Na4Rh2As4F (P4/mnc)
functional: r²SCAN+rVV10
unit cell volume: 401.1 Å³
number of atoms in the cell: 22

orthorhombic Ir₂Ti (Cmmm)
functional: PET-OMAD-S (machine-learned potential)
unit cell volume: 171.3 Å³
number of atoms in the cell: 12

L12 Pt₃Zn
functional: DFT-LDA
unit cell volume: 56.82 Å³
number of formula units Z: 1

Sr2Ni3IrSn4 (P-4m2)
functional: r2SCAN meta-GGA
conventional cell volume (Z = 1): 210.3 Å³

tetragonal Cu₂KSe₂ (I4/mmm)
functional: PET-OMat-S (machine-learned potential)
unit-cell volume: 218.5 Å³
number of atoms in the cell: 10
volume per atom: 21.85 Å³

TiSi (Cmmm)
functional: r2SCAN meta-GGA
cell volume V (Z = 2): 57.72 Å³
volume per atom: 14.43 Å³

cubic Cu₇In (Fm3̄m)
functional: r2SCAN meta-GGA
conventional cell volume: 406.1 Å³
number of atoms in the cell: 32

rhombohedral K₃SbTe₃ (R3m)
functional: r²SCAN+rVV10
volume of the conventional unit cell (hexagonal axes, 21 atoms): 807.5 Å³

orthorhombic KLuSe₃Zn (Cmcm)
functional: HSE06 hybrid DFT
unit cell volume (24 atoms): 656.2 Å³

orthorhombic HfN₅Sc₄ (Immm)
functional: r2SCAN meta-GGA
unit cell volume: 227.8 Å³
number of atoms in the cell: 20

Li2Tl2STeSe2 (P1)
functional: MACE-MPA-0+D3(BJ) (machine-learned potential)
cell volume: 214.9 Å³
number of formula units Z: 1

monoclinic As₂Bi₃La₆Sb (C2)
functional: PET-OMAD-S (machine-learned potential)
cell volume (24 atoms): 796.6 Å³

orthorhombic Ag₃GaSe₄Sr (Pca2₁)
functional: r2SCAN meta-GGA
cell volume (Z = 8): 1866 Å³

trigonal As₂Cu₂PbSr (P3̄m1)
functional: HSE06 hybrid DFT
unit-cell volume: 132.4 Å³
number of atoms in the cell: 6

monoclinic Cu₂GeHgS₃Te (Cm)
functional: HSE06 hybrid DFT
cell volume (Z = 2): 354.9 Å³

trigonal In₂NTi₆ (P3̄m1)
functional: r2SCAN meta-GGA
unit cell volume (9 atoms): 147.1 Å³